Computed values

Crystal & Symmetry & Method & Unit cell volume [Å³] & Number of atoms in the cell \\
\hline
tetragonal ordered Ga$_{0.6}$Al$_{0.4}$Bi & I$\bar{4}$m2, no. 119 & DFT (LDA) & 613.6 & 20 \\